DFT results

## B₂C₃Th₂ (Pnnm, No. 58)
r2SCAN results
u_rms(Th) along a at 298 K: 0.060 Å
RMS atomic displacement (Th, b axis, 298 K): 0.057 Å
r.m.s. amplitude of thermal vibration of Th along the c-axis at T = 298 K: 0.060 Å
u_rms(B) along a at 298 K: 0.067 Å
RMS atomic displacement (B, b axis, 298 K): 0.069 Å
r.m.s. amplitude of thermal vibration of B along the c-axis at T = 298 K: 0.082 Å